Compound, Space group, Theory, "Resistivity times mean free path, ρλ (in the basal plane) [10⁻¹⁶ Ω m²]", "Resistivity times mean free path, ρλ (along c) [10⁻¹⁶ Ω m²]"
PtPdAgGa, P4mm, DFT (r2SCAN), 12.70, 9.775